## La4Pt3Si (Pmn21)
r²SCAN results
net magnetic moment μ: 0.00 μB per atom